r2SCAN predicts that monoclinic La8ZnGa2 (C2/m, #12) has an elastic constant (C44) of 27.6 GPa, an elastic constant (C55) of 3.3 GPa, an elastic constant (C66) of 18.1 GPa, an elastic constant (C15) of -2.5 GPa, an elastic constant (C25) of -2.6 GPa and an elastic constant (C35) of 2.3 GPa.

r2SCAN predicts that tetragonal Zr3Ru5Si2 (P4/mbm, #127) has a states at the Fermi level of 0.19 per eV per atom.

r2SCAN predicts that the (11-21) facet of hexagonal EuPd2Al3 (P6/mmm, #191) has a surface energy of 1.4 J/m².

rev-vdW-DF2 gives cubic PdAsTe (P2_13, #198) a volume of 22 Å³ per atom.

r2SCAN+rVV10 with HSE06 band edges gives orthorhombic divanadium pentoxide (Pmmn, #59) a p type limit above valence band of 1.99 eV and a n type limit below conduction band of -0.29 eV.

r2SCAN+rVV10 gives monoclinic C2H10AlB5N2O10 (Pc, #7) a shear modulus of 22.1 GPa, a Young's modulus of 56.0 GPa, a Poisson ratio of 0.27, a density of 1.85 g/cm³, a hydrostatic bulk modulus of 33.4 GPa and a universal anisotropy index of 3.0.

r2SCAN+rVV10 gives R-3c LaAlO3(11-20) on P2/c ScNbO4(110) a work of separation of 1.97 J/m², a shortest distance across of 1.88 Å and an interface dipole of 0.36 eV.

r2SCAN+rVV10 predicts that orthorhombic YBi3O4Cl4 (Pmm2, #25) has a hole mass (along a) of 0.76 m_e and a hole mass (along b) of 1.4 m_e.

HSE06 gives C17H13N3OS (P21/m) a calculated least direct gap of 2.65 eV and a calculated band gap with spin-orbit coupling of 2.61 eV.

r2SCAN gives monoclinic TlV3O8 (P2_1/m, #11) (remark: without LO-TO splitting) a top optical phonon of 1035 cm⁻¹.

HSE06 predicts that a defect pair of a W-on-In substitution and an In vacancy in monoclinic indium gallium zinc oxide (P2/m, #10) (ordered alloy structure) has a transition level above valence band (+2/+1) of 0.30 eV, a transition level below conduction band (+2/+1) of 2.68 eV, a transition level above valence band (+1/0) of 0.83 eV, a transition level below conduction band (+1/0) of 2.15 eV, a transition level above valence band (0/-1) of 2.91 eV and a transition level below conduction band (0/-1) of 0.07 eV.

r2SCAN gives monoclinic NaLiZrSe3 (P2_1/m, #11) a volume of 24 Å³ per atom.

r2SCAN predicts that a disordered solid solution of Y0.5Mg0.5B2 (P6/mmm, #191) has a mixing energy of 27.8 meV/atom, an interaction parameter of 0.334 eV per shared site, a density of 3.94 g/cm³ and a volume above Vegard's law of 1.7 %.

r2SCAN+U predicts that tetragonal Sr3Cr2O6 (I4/mmm, #139) has an energy of formation of -2.8 eV per atom.

r2SCAN+rVV10 with HSE06 band edges predicts that P63mc InN(11-20) on Pnma Mg2SiO4(101) has a valence offset (film less substrate) of 2.02 eV and a conduction offset (film less substrate) of -4.07 eV.

r2SCAN+rVV10 with HSE06 band edges predicts that a cubic YPt3(110) contact on trigonal SiO2(01-11) (remark: this method failed a lab check: a barrier's change between two metals on one substrate) has an electron barrier of 3.56 eV and a hole barrier of 4.31 eV.